Computed values

PBEsol+DMFT gives Ba2TiNbO6 (P4/mmm, tetragonal) a maximum dynamically screened moment of a d shell in the paramagnetic state of 0.218 Bohr magnetons, a largest instantaneous d-shell magnetic moment of 1.449 Bohr magnetons and a ratio of the quasiparticle effective mass to the band mass of 1.243.

r2SCAN+U+rVV10 gives CoMnO4 (P2/m, monoclinic) a mean atomic volume of 10 A^3/atom.

r2SCAN+rVV10 gives the (10-14) face of Li3Pb2Lu3Te8 (R-3m, rhombohedral) a surface energy of 0.7 J/m².

SevenNet-l3i5 (machine-learned potential) gives CuHfO3 (R3c, rhombohedral) a mean atomic volume of 11 A^3/atom.